First-principles data

With DFT (r2SCAN), we obtain for ordered Zr<sub>0.75</sub>Hf<sub>0.25</sub>Sb<sub>0.5</sub>As<sub>0.5</sub> (P-6m2) a cell volume V of 355.5 Å³, a number of atoms in the cell of 16 and a volume per atom of 22.22 Å³.
With DFT (r2SCAN), we obtain for CoNiSn<sub>4</sub> (I422) a cell volume V of 220.0 Å³ and a number of atoms in the cell of 12.
With HSE06+D3, we obtain for B<sub>2</sub>LaN<sub>3</sub> (P6/mmm) a cell volume V of 91.92 Å³ and a number of atoms in the cell of 6.
With optPBE-vdW, we obtain for Ag<sub>2</sub>Au<sub>3</sub>In (C2) a cell volume V of 226.5 Å³ and a number of formula units Z of 2.
With r²SCAN+U, we obtain for Fe<sub>2</sub>O<sub>5</sub>Pb<sub>2</sub> (I-4m2) a cell volume V of 602.3 Å³, a number of formula units Z of 4 and a volume per atom of 16.73 Å³.
Calculations on Co<sub>4</sub>MnSn<sub>6</sub>V (Immm) with SevenNet-0 (machine-learned potential) yield a cell volume V (24 atoms) of 434.2 Å³.
With HSEsol, we obtain for Cd<sub>2</sub>Pb<sub>3</sub>S<sub>3</sub>Se<sub>2</sub> (Imm2) a cell volume V of 635.3 Å³, a number of formula units Z of 2 and a volume per atom of 31.76 Å³.
Calculations on vanadium nitride (P-62m) with DFT (r2SCAN) yield a cell volume V of 55.12 Å³ and a number of atoms in the cell of 6.
Calculations on Na5Lu3Fe2O10 (C2/m) with r²SCAN+U yield a cell volume V of 485.2 Å³, a number of atoms in the cell of 40 and a volume per atom of 12.13 Å³.
With DFT (r2SCAN), we obtain for ordered AuAl<sub>1.25</sub>Ga<sub>0.75</sub> (P-43m) a cell volume V (12 atoms) of 218.4 Å³ and a volume per atom of 18.20 Å³.
Calculations on Cr<sub>2</sub>GeSiTe<sub>6</sub> (R3) with MACE-MPA-0+D3(BJ) (machine-learned potential) yield a cell volume V (hexagonal axes) of 804.3 Å³, a number of formula units Z of 3 and a volume per atom of 26.81 Å³.
Calculations on FeHHf (Pmma) with DFT (r2SCAN) yield a cell volume V (Z = 2) of 67.51 Å³.
Calculations on Cl<sub>5</sub>CoTl<sub>3</sub> (P222<sub>1</sub>) with r²SCAN+U+rVV10 yield a cell volume V of 479.5 Å³, a number of atoms in the cell of 18 and a volume per atom of 26.64 Å³.
With DFT-PBEsol, we obtain for Be<sub>7</sub>SnTe<sub>8</sub> (P3m1) a cell volume V (16 atoms) of 373.4 Å³ and a volume per atom of 23.34 Å³.
Calculations on Ti2Si2O7 (C2/m) with r²SCAN+U+rVV10 yield a cell volume V of 241.6 Å³, a number of atoms in the cell of 22 and a volume per atom of 10.98 Å³.
Calculations on Bi<sub>2</sub>Pr (Cmce) with DFT (r2SCAN) yield a cell volume V of 784.3 Å³, a number of formula units Z of 8 and a volume per atom of 32.68 Å³.
With MACE-MPA-0 (machine-learned potential), we obtain for Co<sub>3</sub>MoPt<sub>3</sub>Ti (P-4m2) a cell volume V of 110.2 Å³ and a number of atoms in the cell of 8.
With DFT-PBEsol, we obtain for Cu<sub>2</sub>O<sub>4</sub>Si (I-42d) a cell volume V (28 atoms) of 311.7 Å³.
Calculations on Sr2HfSe4 (P21/m) with hybrid DFT (HSE06) yield a cell volume V of 434.0 Å³ and a number of atoms in the cell of 14.
Calculations on NaO<sub>5</sub>PZr (C2/c) with DFT-PBEsol yield a cell volume V of 410.3 Å³, a number of formula units Z of 4 and a volume per atom of 12.82 Å³.
With HSE06+D3(BJ), we obtain for ReWS$_{2}$Te$_{2}$ (Cm) a cell volume V (Z = 4) of 476.5 Å³.
Calculations on Li2PdI6 (I4/mmm) with DFT-PBE yield a cell volume V of 654.1 Å³, a number of formula units Z of 2 and a volume per atom of 36.34 Å³.
With DFT-PBEsol, we obtain for FeSi-type ruthenium monosilicide a cell volume V (8 atoms) of 103.6 Å³.
With DFT (r2SCAN), we obtain for ZrTiCr2Fe2 (Cm) a cell volume V of 342.5 Å³, a number of formula units Z of 4 and a volume per atom of 14.27 Å³.